[PET-MAD-S 1.6+D3(BJ) (machine-learned potential)] Ga₇As₆Bi (I4̄m2): bulk modulus B0 = 61 GPa
[r2SCAN+U] NiV₂O₅ (Cmcm): bulk modulus B0 = 120 GPa
[r²SCAN] MgInAlS4 (I-4): bulk modulus B0 = 39 GPa
[r²SCAN] grossular (Ca₃Al₂Si₃O₁₂): bulk modulus B0 = 171 GPa; vs observed: bulk modulus = 166.6 GPa (grossular garnet, 300 K, isothermal)
[PET-OMat-S (machine-learned potential)] FeCo₆Ni₅ (Immm): bulk modulus B0 = 181 GPa
[r²SCAN] Y₅InSi₂ (I4/mcm): bulk modulus B0 = 60 GPa
[r²SCAN] Hf₃MnRuAlO (F4̄3m): bulk modulus B0 = 163 GPa
[r²SCAN] SrCaSn (Pnma): bulk modulus B0 = 32 GPa
[r²SCAN] Sc₃TiN₄ (Cmmm): bulk modulus B0 = 234 GPa
[PBEsol] CaF2-type FeSi₂: bulk modulus B0 = 189 GPa; vs observed: FeSi2 (Cmce): bulk modulus = 243.5 GPa
[r²SCAN] MgGaSn₂ (P4/mmm): bulk modulus B0 = 51 GPa
[r2SCAN+rVV10] CAsON₂S₂F₅ (P2₁/c): bulk modulus B0 = 17 GPa
[r2SCAN+rVV10] K28H26O (R3m): bulk modulus B0 = 15 GPa
[r²SCAN] alpha-Nb₂C (Pnma): bulk modulus B0 = 238 GPa
[r2SCAN+rVV10] BaNiCu (P2₁/m): bulk modulus B0 = 26 GPa
[r2SCAN+rVV10] Zn₂Al₃Sb₃Te₂ (Cmc2₁): bulk modulus B0 = 54 GPa